When Sr₂ScMoO₆ (space group P2₁/c, #14) is calculated with r2SCAN, the D_calc is 5.32 g/cm3, the formation energy with respect to competing phases is -19 meV/atom and the atomisation energy per atom is 6.13 eV per atom. We ran r2SCAN on FeTa₃O₆F₆ (space group P1̄, #2) and found that its enthalpy of formation is -3.09 eV per atom. When Ni substituting for Bi (Ni(Bi)) in BiIn₃S₄ (space group Cc, #9) (at the allowed chemical potentials that minimize its formation energy) is calculated with r²SCAN+rVV10 with HSE06 band edges, the formation energy with the Fermi level at midgap is 0.63 eV. We ran r2SCAN on Ni₅Pd₂Pt₅ (space group C2/m, #12) and found that its net magnetic moment μ is 0.60 μB/atom. When Mn₂Co₄Ga (space group R3̄m, #166) is calculated with r2SCAN, the net magnetic moment μ is 1.64 μB/atom. We ran r2SCAN on a neutral Al vacancy in Al5P3Se3 (space group Pmm2) (site 2g at 0 0.34 0.01, Al-rich) and found that its unrelaxed defect formation energy is 4.63 eV. When Sb-121 Moessbauer spectrometry of Sr₂Cu₄Sb₃As (space group P4̄m2, #115) is calculated with r2SCAN, the ⟨δ⟩ relative to InSb is 0.95 mm/s. When C15 NbCo₂ (+3% [111] uniaxial strain, lateral dimensions fixed) is calculated with HSE06, the density of states N(E) averaged over approximately E_F ± 0.2 eV is 0.899 states/eV per atom, the strain energy E_s is 11.92 meV/atom and the axial stress under uniaxial loading (tensile positive) is 10.04 GPa. When Ba₄SnF₁₀ (space group I4/m, #87) is calculated with r2SCAN, the m*_h,∥c is 2.5 m₀. When the (001) surface of Sc3InN4 (space group Pmmn) (12.7 Å film) is calculated with HSE12, the calculated band gap is 0.99 eV. When Cs₂CaEuSb₂ (space group P4̄m2, #115) is calculated with r²SCAN+rVV10, the electron mass m* in the basal (ab) plane is 0.51 m₀ and the electron effective mass along c is 0.61 m₀. We ran r2SCAN on Cu2MnGeTe2S2 (space group C2) and found that its vibrational free energy at 50 K is 29 meV/atom, its vibrational free energy at 100 K is 25 meV/atom, its vibrational free energy at 200 K is 3 meV/atom, its vibrational free energy at 298 K is -30 meV/atom, its vibrational free energy at 600 K is -172 meV/atom and its vibrational free energy at 1000 K is -420 meV/atom.